DFT results

Ta₇Fe₆ intermetallic (space group R3̄m, No. 166) by r²SCAN → bandwidth of hyperbolic dispersion 0.00 eV, chroma in the L*a*b* color space 3, L* 82, color coordinate a* 0.00, CIE 1976 colour parameter b* 3, minimum ħω_p over polarizations 1.48 eV